DFT results

Task: estimate the r2SCAN+rVV10 result for Ti2AlC(0001) (P63/mmc) grown on cesium dichloroiodide (01-12) (R-3m) (remark: this method failed a lab check: work of separation).
Answer: W_sep 3.29 J/m^2

Q: What does r2SCAN+rVV10 give for strontium zirconate (110) (Pm-3m) grown on cadmium silicon arsenide (101) (I-42d)?
A: The W_sep is 0.69 J/m^2, the shortest distance across the interface is 2.19 Å and the interfacial dipole shift is -0.49 eV.

Task: estimate the r2SCAN+rVV10 result for tungsten disulfide (0001) (P63/mmc) grown on calcium scandate (100) (Pnma).
Answer: W_sep 0.425 J/m^2, shortest distance across the interface 3.04 Å and interfacial dipole shift 0.279 eV

Task: estimate the r2SCAN+rVV10 result for nickel disilicide (110) (Fm-3m) grown on calcium zirconate (010) (Pnma) (remark: this method failed a lab check: work of separation).
Answer: W_sep 1.20 J/m^2

Q: What does r2SCAN+rVV10 give for niobium diboride (10-11) (P6/mmm) grown on lanthanum oxyorthosilicate (010) (P21/c) (remark: this method failed a lab check: work of separation)?
A: The W_sep is 0.979 J/m^2.

Q: What does r2SCAN+rVV10 give for Y3TaO7(010) (C2221) grown on tungsten trioxide (001) (P4/nmm)?
A: The W_sep is 1.08 J/m^2, the shortest distance across the interface is 1.99 Å and the interfacial dipole shift is -0.62 eV.

Q: What does r2SCAN+rVV10 give for ditungsten carbide (010) (Pbcn) grown on NbAu2(10-10) (P6/mmm)?
A: The W_sep is 5.50 J/m^2, the shortest distance across the interface is 2.10 Å and the work function of W2C minus that of NbAu2 is -0.13 eV.

Task: estimate the r2SCAN+rVV10 result for RbHoO2(0001) (R-3m) grown on 6H silicon carbide (0001)B.
Answer: W_sep 0.582 J/m^2, shortest distance across the interface 3.08 Å and interfacial dipole shift -3.03 eV